Simulation summary

With r²SCAN, we obtain for La3Au4Ga4 (space group Immm) an energy above hull of 32 meV/atom, a cohesive energy of 4.16 eV/atom, a states at Fermi level of 0.63 per eV per atom, an unenhanced Sommerfeld coefficient of 16.3 mJ/(mol K²), a density of 9.80 g/cm³ and a formation energy with spin-orbit coupling of -0.835 eV/atom.

With r²SCAN, we obtain for MnFeB2 (space group Amm2) an energy above hull of 0.0 meV/atom, a cohesive energy of 5.46 eV/atom, a states at Fermi level of 0.35 per eV per atom, an unenhanced Sommerfeld coefficient of 3.36 mJ/(mol K²) and a density of 6.62 g/cm³.